Ca2BiNbO6 in P21/c by r2SCAN meta-GGA => volume of the conventional unit cell (20 atoms) 271.6 Å³
hexagonal Ni1 Tl1 in P6/mmm, #191 by DFT-LDA => cell volume 102.7 Å³, number of formula units Z 3
CsCuCdTe2 in Cmme by PET-OMat-S (machine-learned potential) => cell volume V 743.1 Å³, number of formula units Z 4
orthorhombic Cd1 Ge1 N2 in Pna21, #33 by r2SCANh => unit-cell volume 208.2 Å³, number of atoms in the cell 16, volume per atom 13.01 Å³
ordered inverse spinel Mg2TiO4 by HSE06 hybrid DFT => cell volume (Z = 4) 298.8 Å³
Sr4Mg2BiP3 in Cm by DFT (PBEsol) => unit cell volume 566.2 Å³, number of formula units Z 2
monoclinic Ca4 Cd1 Mg1 Pd4 in C2/m, #12 by DFT (PBEsol) => unit cell volume 440.4 Å³, number of atoms in the cell 20
TlBr in P4/nmm by DFT (PBE) => unit-cell volume 136.0 Å³, number of atoms in the cell 4